Computed values

r2SCAN+rVV10 predicts that Cs1 F1 Pb1 Se1 (R-3m, rhombohedral) has a principal component of the electric field gradient at the selenium site of -10.9 ×10²¹ V/m², an asymmetry parameter of the electric field gradient at Se of 0.00, a principal component of the electric field gradient at the fluorine site of 3.04 ×10²¹ V/m² and an asymmetry parameter of the electric field gradient at F of 0.00.
r2SCAN+U predicts that In2 Ni1 O6 Ti1 (R3, rhombohedral) has a principal component of the electric field gradient at the nickel site of 0.172 ×10²¹ V/m², an asymmetry parameter of the electric field gradient at Ni of 0.00, a Ni quadrupolar coupling constant C_Q (absolute value) of 0.672 MHz, a Ni NQR frequency ν_NQR (highest line) of 0.336 MHz, a principal component of the electric field gradient at the titanium site of 1.48 ×10²¹ V/m² and an asymmetry parameter of the electric field gradient at Ti of 0.00.
r2SCAN+rVV10 predicts that Cs2 Sc2 Te6 U1 (C2/m, monoclinic) has a principal component of the electric field gradient at the cesium site of -9.61 ×10²¹ V/m², an asymmetry parameter of the electric field gradient at Cs of 0.11, a Cs quadrupolar coupling constant C_Q (absolute value) of 0.797 MHz, a Cs NQR frequency ν_NQR (highest line) of 0.171 MHz, a principal component of the electric field gradient at the scandium site of -0.34 ×10²¹ V/m² and an asymmetry parameter of the electric field gradient at Sc of 0.19.
r2SCAN gives Ca2 Mn1 Se3 (Pnma, orthorhombic) a principal component of the electric field gradient at the manganese site of -1.12 ×10²¹ V/m², an asymmetry parameter of the electric field gradient at Mn of 0.19, a Mn quadrupolar coupling constant C_Q (absolute value) of 8.94 MHz and a Mn NQR frequency ν_NQR (highest line) of 2.66 MHz.
r2SCAN+rVV10 gives K1 Pd2 Se3 (R-3m, rhombohedral) a principal component of the electric field gradient at the potassium site of -1.29 ×10²¹ V/m², an asymmetry parameter of the electric field gradient at K of 0.00, a K quadrupolar coupling constant C_Q (absolute value) of 1.88 MHz, a K NQR frequency ν_NQR (highest line) of 0.939 MHz, a principal component of the electric field gradient at the selenium site of -7.52 ×10²¹ V/m² and an asymmetry parameter of the electric field gradient at Se of 0.57.
r2SCAN predicts that Au1 Ga1 Y1 (P63/mmc, hexagonal) has a principal component of the electric field gradient at the yttrium site of -0.28 ×10²¹ V/m², an asymmetry parameter of the electric field gradient at Y of 0.00, a principal component of the electric field gradient at the gallium site of 12.5 ×10²¹ V/m², an asymmetry parameter of the electric field gradient at Ga of 0.00, a Ga quadrupolar coupling constant C_Q (absolute value) of 51.8 MHz and a Ga NQR frequency ν_NQR (highest line) of 25.9 MHz.
r2SCAN+rVV10 gives Cl5 Cu1 Ge1 Tl2 (Cmc21, orthorhombic) a principal component of the electric field gradient at the copper site of 11.6 ×10²¹ V/m², an asymmetry parameter of the electric field gradient at Cu of 0.03, a Cu quadrupolar coupling constant C_Q (absolute value) of 61.8 MHz, a Cu NQR frequency ν_NQR (highest line) of 30.9 MHz, a principal component of the electric field gradient at the germanium site of -7.26 ×10²¹ V/m² and an asymmetry parameter of the electric field gradient at Ge of 0.17.
r2SCAN+U gives Cd6 Fe1 O8 (I4/mmm, tetragonal) a principal component of the electric field gradient at the iron site of -0.30 ×10²¹ V/m² and an asymmetry parameter of the electric field gradient at Fe of 0.00.